Computed values

- GdFeB4 in Pbam: r2SCAN, harmonic top of the phonon spectrum by r2SCAN 920 cm⁻¹, lowest phonon among the waves that double the cell (negative if imaginary) by r2SCAN 66 cm⁻¹, ratio of the lowest phonon gap's upper edge to its lower (1 if there is no gap) by r2SCAN 1.17, harmonic heat capacity per volume at 298 K by r2SCAN 2.792 MJ/(m³·K)
- Al4Co2Mn in R-3m: r2SCAN, harmonic top of the phonon spectrum by r2SCAN 411 cm⁻¹, lowest phonon among the waves that double the cell (negative if imaginary) by r2SCAN 93 cm⁻¹, ratio of the lowest phonon gap's upper edge to its lower (1 if there is no gap) by r2SCAN 1, harmonic heat capacity per volume at 298 K by r2SCAN 2.724 MJ/(m³·K)
- Ba3PtSb2 in Pnma: r2SCAN, harmonic top of the phonon spectrum by r2SCAN 140 cm⁻¹, lowest phonon among the waves that double the cell (negative if imaginary) by r2SCAN 19 cm⁻¹, ratio of the lowest phonon gap's upper edge to its lower (1 if there is no gap) by r2SCAN 1, root-mean-square displacement of Sb along one axis at 0 K by r2SCAN 0.0417 Å, mean frequency of Sb's vibrations by r2SCAN 96 cm⁻¹, mean force constant of Sb by r2SCAN 73 N/m